First-principles data

Compound & Symmetry & System & Theory & Remark & Photodetector bandwidth [GHz] & Saturation current density J$_{sat}$ [A/cm²] \\
\hline
BaAu$_2$GeS$_4$ & I222 & - & a photodiode's simulation (drift-diffusion, with HSE06's gap and carriers and r2SCAN+rVV10's spectrum) & for evenly absorbed light, since the calculation absorbs none & 2.87 & 538.7 \\
Ag2HgGeSeS3 & Pc & wavelength: 940, thickness: 600, diameter: 5, bias: 1.2, gap: HSE06, bands: hse06 & a photodiode's simulation (drift-diffusion, with HSE06's gap and carriers and r2SCAN+rVV10's spectrum) & for evenly absorbed light, since the calculation absorbs none & 6.17 & 1950.6 \\